Computed values

compound & symmetry & case & method & n-type Seebeck coefficient S (n = 10²⁰ cm⁻³, T = 600 K, scattering rate ∝ DOS) [μV K⁻¹] & S (p = 10²⁰ cm⁻³, T = 600 K, τ⁻¹ ∝ DOS) [μV K⁻¹] \\
\hline
SnS2 & I-42d & temperature: 600, doping: 20 & scattering in proportion to the density of states in r2SCAN with spin-orbit coupling & -42 & 240 \\
KSnAs & P63mc, hexagonal & temperature: 600, doping: 20 & scattering in proportion to the density of states in r2SCAN with spin-orbit coupling & 20 & 109 \\